First-principles data

We ran r²SCAN on Y₂Ru₂Zn (C2/c, no. 15) and found that its cell volume V is 400.0 Å³ and its number of formula units Z is 4.
When LaAg₂ (P6/mmm, no. 191) is calculated with r²SCAN, the volume of the conventional unit cell (3 atoms) is 74.28 Å³.
When C₇H₁₁NO₅ (P1̄, no. 2) is calculated with SevenNet-l3i5+D3(BJ) (machine-learned potential), the cell volume is 406.4 Å³, the number of formula units Z is 2 and the volume per atom is 8.466 Å³.
When double perovskite Sr₂NdRuO₆ is calculated with r²SCAN, the conventional cell volume is 287.8 Å³ and the number of formula units Z is 2.
When ZnSiSbAs (I2₁2₁2₁, no. 24) is calculated with r2SCAN0, the cell volume (16 atoms) is 385.2 Å³.
When ordered Hf₀.₅Zr₀.₅Ni₂B₂ (Cmmm, no. 65) is calculated with HSE, the cell volume (20 atoms) is 202.9 Å³.
When MnCoPt₂Ni₂ (P2/m, no. 10) is calculated with r²SCAN, the unit cell volume (6 atoms) is 77.55 Å³ and the volume per atom is 12.92 Å³.
We ran GGA-PBEsol on ordered Mg₀.₅Zn₀.₅Sn₀.₅Ge₀.₅O₃ (R3, no. 146) and found that its unit cell volume (hexagonal axes, 30 atoms) is 319.5 Å³ and its volume per atom is 10.65 Å³.